Computed values

compound, space group, system, functional, remark, magnetic moment [μB per atom]
saltonseaite (K3NaMnCl6), "R-3c, no. 167", -, r2SCAN+U+rVV10, -, 0.00
Sr3Mn2TcO9, "P-3m1, no. 164", -, r2SCAN+U, -, 0.39
rhombohedral K2Sn2O3, R-3m, -, hybrid DFT (HSE06), -, 0.00
TaVTi4Ga2, "I4/mmm, no. 139", -, DFT-PBEsol, -, 0.17
TiCrIrAl, "F-43m, no. 216", -, DFT (r2SCAN), -, 0.50
MnGa2, "P4/mmm, no. 123", -, DFT (r2SCAN), -, 0.00
Ni7Sn, "P-6m2, no. 187", -3.6% (0001) biaxial strain, r2SCAN+rVV10, -, 0.40
ZrTi5C3, C2/m, -, DFT-PBEsol, -, 0.00
Ca2AsF, "Pmmn, no. 59", -, DFT (r2SCAN), -, 0.00
VPd8, "I4/mmm, no. 139", -, DFT (r2SCAN), -, 0.00
fcc Ge, -, -, DFT (r2SCAN), -, 0.00
Ta3Fe, Pm-3n, -, DFT (r2SCAN), -, 0.00
Hf3V2CN4, "P3m1, no. 156", -, hybrid DFT (HSE06), -, 0.27
ZnIrF6, "R-3, no. 148", -, DFT (LDA), doubtful: the smearing may have much effect on the result, 0.11
Ti3Mo3B4, "Amm2, no. 38", -, DFT (r2SCAN), -, 0.00
Pb2CuO2Cl2, "I4/mmm, no. 139", -, r2SCAN+U+rVV10, -, 0.00
Na3Rh3PuS8, "R-3m, no. 166", -, DFT (r2SCAN), -, 0.00
Pb2CdUO8, "Pmmm, no. 47", -, DFT (r2SCAN), -, 0.00
Ba3Bi4, "Fdd2, no. 43", -, r2SCAN+rVV10, -, 0.00
Mn2Co4AlGe, "R-3m, no. 166", -, DFT (r2SCAN), -, 1.14
ZrCrSi, I4/mmm, -, DFT (r2SCAN), -, 0.00
Hf2MnIr, "P4/mmm, no. 123", "(1 1 0)-oriented surface, d_slab = 6.7 Å", hybrid DFT (HSE06), -, 0.76
CsHf5Ta2N8, "P-6m2, no. 187", -, DFT (r2SCAN), -, 0.00
Zr2Nb4Pb, "I4/mmm, no. 139", -, DFT (r2SCAN), -, 0.00